Calculated properties

cubic BaTiO3 [Pm-3m], +2% biaxial strain in the (001) plane by DFT-PBE → strain-induced change in total energy 9.024 meV per atom, direction-averaged in-plane stress σip (positive for tension) 5.529 GPa
rocksalt SrTe [Fm3̄m] by r2SCAN+rVV10 → crystal density 4.83 g/cc, energy relative to competing phases -338 meV per atom, energy of cohesion 4.26 eV/atom; vs measured: density 4.83 g/cm³ (rock-salt), cohesive energy 660 kJ/mol, or 3.42 eV per atom (heats of formation)
Ca₂Mg₁₅Al₂ intermetallic [R3̄m] by DFT-r2SCAN → formation energy -0.01 eV/atom
yttrium chloride (YCl₃) [P6₃/m] by DFT-r2SCAN → formation energy -2.61 eV/atom; vs measured: YCl3 (C2/m): formation enthalpy -1000 kJ/mol (single crystal, 298 K)
Heusler InZrAu₂ by DFT-r2SCAN → shear modulus 26 GPa, Young's modulus 74 GPa
TiCuAl₂ intermetallic [P6̄m2] by PET-MAD-S 1.6 (machine-learned potential) → formation energy -0.20 eV/atom
Tm2O2Se [I4/mmm] by DFT-r2SCAN (remark: 4f levels left out) → calculated band-gap energy 2.45 eV
wurtzite SiC, (0001) plane strained biaxially by -1.5% by DFT-PBEsol → lowest optical phonon frequency at Γ (imaginary shown as negative) 252.6 cm^-1, mean clamped-ion dielectric constant 7.059, orientationally averaged refractive index in the long-wavelength limit 2.657, refractive index difference ne − no 0.092; vs measured: unstrained SiC (2H, P63mc): electronic permittivity 6.51 (in the basal plane), refractive index 2.6686 (at 500 nm); unstrained SiC (phase not stated): size of the birefringence 0.043 (visible)
vanadium oxide (VO) [Pm3̄m] by DFT (LDA) → lowest optical phonon frequency at Γ (imaginary shown as negative) 195.5 cm^-1
tin zinc oxide (Sn₃ZnO₄) [Pmm2], 2D sheet, 2 layers thick by SevenNet-l3i5+D3(BJ) (machine-learned potential) → cleaving energy 0.41 J/m²
Pb₆Se₂STe₃ [Cm] by DFT-r2SCAN (remark: doubtful) → reciprocal of the direction-averaged inverse hole effective mass 0.140 m_e
MgGe2Se3 [P-3m1] by DFT-r2SCAN → volume 21.9 Å^3/atom
zinc nickel cobalt oxide (ZnNiCo₃O₈) [R3m] by r2SCAN+U → largest atom-resolved magnetic moment 1.04 Bohr magnetons, saturation magnetisation μ_0M_s 0.00 T, energy gain of the FM state over the most stable alternative spin configuration -157 meV per magnetic atom
lanthanum palladium germanide (LaPdGe) [P6₃/mmc] by DFT-PBE → volume 23.3 Å^3/atom
γ-MoC [P6̄m2] by DFT-PBE → volume 10.4 Å^3/atom
LaCI [C2/m] by r2SCAN+rVV10 → crystal density 5.42 g/cc, energy of cohesion 5.57 eV/atom, total DOS at the Fermi energy 0.32 per eV per atom